Computed values

Crystal & Symmetry & Functional & Remark & Result \\
\hline
orthorhombic Ir3 La2 Pb5 & Ibam & DFT (r2SCAN) & the magnetic order is undecided & magnetic moment 0.00 μB per formula unit \\
orthorhombic Be3 O4 Zn1 & Pmn2$_1$ & hybrid DFT (HSE06) & - & total magnetic moment 0.00 μB per formula unit \\
NiBSb2 & P-4m2 & r2SCAN+rVV10 & - & magnetic moment 0.00 μB per formula unit \\
cubic Mg7 V1 & Fm$\bar{3}$m & r2SCAN+rVV10 & not the ground state & magnetic moment per formula unit 3.20 μB \\
monoclinic Au2 C4 Cs2 N4 Pt1 & C2/m & r2SCANh & - & net moment 0.00 μB/formula unit \\
BaMnCu2 & P4/mmm & DFT (PBE) & another spin order may be lower & net magnetic moment 3.93 μB per formula unit \\
rhombohedral I1 N1 Na1 Ti1 & R3m & DFT (r2SCAN) & another spin order may be lower & magnetic moment per formula unit 1.0 μB \\
cubic Ba1 In1 Nb1 O6 Sr1 & F$\bar{4}$3m & r2SCAN+rVV10 & - & net moment per formula unit 0.00 μB \\